Calculated properties

| Crystal | Symmetry | System | Method | Result |
|---|---|---|---|---|
| Zr5InPb3 | P63/mcm | Ga_In defect, 1/4 substitution | r²SCAN+rVV10 | density of states within about 0.4 eV of the Fermi energy 0.623 states/eV per atom |
| C13H14BrNO4 | C2 | - | r²SCAN+rVV10 | energy offset between the first and second valence bands 0.00 eV |
| FeRhGa2 | P4/mmm | - | r2SCAN | unscreened free-electron (Drude) plasma energy 3.06 eV; minimum Drude plasma frequency over polarization directions 2.89 eV; position of the lowest plasmon resonance 18.38 eV; solar absorptivity of the opaque material 46 %; visible light transmission (VLT) through a 10 nm film 24 %; bandwidth of hyperbolic dispersion 0.00 eV |
| LaCe3O4Br4 | Amm2 | - | r²SCAN+rVV10 | ΔE_f -3.2 eV/atom |
| Mg5InGa | P4/mmm | - | PBEsol | elastic constant C44 25.25 GPa; Hill-averaged Poisson ratio 0.269; polycrystalline longitudinal sound velocity 4.711 km s⁻¹; transverse elastic wave velocity in the polycrystal 2.648 km s⁻¹; θ_D from elastic constants 311.6 K |
| SbPoCl | P63mc | - | r²SCAN+rVV10 | lattice strain on going from bulk to free-standing monolayer 0.0 %; centre-to-centre layer separation in the crystal 6.19 Å; shortest distance between atoms in adjacent layers 3.61 Å |
| MgPdF6 | P-31c | - | r2SCAN | electron polaron coupling constant α 4.85; polaron binding energy for electrons 322 meV; mean longitudinal optical phonon energy 62 meV |
| Y3MgRh2 | Ibam | - | r2SCAN | product of resistivity and electron mean free path along the least favourable axis 38.3 ×10⁻¹⁶ Ω m² |
| diplatinum silicide (100) on top of Ti3AlC (100) | - | - | r²SCAN+rVV10 | work of separation 3.40 J/m2; shortest distance across the interface 2.44 Å; contact potential difference Φ(Pt2Si) − Φ(Ti3AlC) 1.56 eV |
| FeCoP2 | Pmc21 | - | r2SCAN | Fe 3d projected DOS at the Fermi level (states/eV per Fe atom) 0.25; Co 3d projected DOS at the Fermi level (states/eV per Co atom) 0.23; P 3p projected DOS at the Fermi level (states/eV per P atom) 0.071 |
| YAgZn17 | R3m | - | r2SCAN | average Bader volume of Y 16.0 Å3; average Bader volume of Ag 20.9 Å3; average Bader volume of Zn 15.1 Å3 |
| Mg2Pd3Bi2 | R3m | - | r2SCAN | Re(ε) at 633 nm 7.0; imaginary part of the dielectric function at 633 nm 16 |
| Ta4CuTe4Se4 | I-4m2 | - | HSE06 | density of states within about 0.4 eV of the Fermi energy 0.539 states/eV per atom |
| Y2CrO5 | Pnma | - | r²SCAN+U | pressure derivative of the band gap 7.6 meV/GPa; calculated band gap volume deformation potential -1.08 eV; calculated direct-gap volume deformation potential a_V -1.07 eV; slope of ln(magnetic moment) vs. ln(volume) 0.25; K 142 GPa |
| AgZnGaS3 | C2221 | - | r2SCAN | theoretical density 4.51 g/cm^3; energy above the convex hull of competing phases 15 meV/atom; atomisation energy per atom 3.41 eV/atom |
| Ti3Al3C5 | P63/mmc | - | r2SCAN | closest Al–C contact distance 1.85 Å; closest Ti–C contact distance 2.17 Å |
| CsRbSb2Se4 | C2 | - | r²SCAN+rVV10 shifted to the HSE06 gap | calculated absorption edge offset above E_g 0.10 eV; direct absorption edge (α = 10 μm⁻¹) 2.71 eV; α at 589 nm (direct transitions only) 0.00 per μm; ideal solar cell efficiency for a 0.5 μm thick absorber with direct absorption only 16.2 % |
| Er2Si2O7 | C2/m | holes | HSE06 | 600 K Seebeck coefficient when doped to 1e+18 carriers per cubic centimeter 791 μV/K; 600 K Seebeck coefficient when doped to 1e+19 carriers per cubic centimeter 593 μV/K; 600 K Seebeck coefficient when doped to 1e+20 carriers per cubic centimeter 396 μV/K; 600 K Seebeck coefficient when doped to 1e+21 carriers per cubic centimeter 208 μV/K |
| HgC4N3H5Cl2 | P21/m | (011) surface, ending in H (out of NH2) over H (out of HCl2), 2 C (out of C3N), CNH (out of HgC2N2H2), CN (out of C3N), Cl (out of HCl2), NH (out of NH2) and H and, on the other side, ending in H (out of NH2) over HCl (out of HCl2), 2 C (out of C3N), HgCNH (out of HgC2N2H2), CN (out of C3N), 2 Cl (out of HCl2), NH (out of NH2) and H | r²SCAN+rVV10 | average surface energy 0.24 J/m2; half the trace of the mean surface stress tensor (tensile positive) -0.1 N/m |
| BaSrRh2N2 | P-4m2 | - | r2SCAN | ΔE_f -0.6 eV/atom |
| MgTi2In2 | P4/mbm | - | r2SCAN | theoretical density 5.58 g/cm^3 |
| NaInSn2F8 | P2/m | - | r²SCAN+rVV10 shifted to the HSE06 gap | direct absorption edge (α = 1 μm⁻¹) 4.57 eV; calculated absorption edge offset above E_g 0.62 eV; direct absorption edge (α = 10 μm⁻¹) 4.77 eV; α at 589 nm (direct transitions only) 0.00 per μm; ideal solar cell efficiency for a 0.5 μm thick absorber with direct absorption only 0.0 % |
| YCo2Zn9 | I41/amd | - | r2SCAN | D(E_F) 0.35 per eV per atom |
| Al7P4Sb3 | R3m | - | r2SCAN | lowest zone-center optical phonon frequency (negative if imaginary) 37.46 1/cm |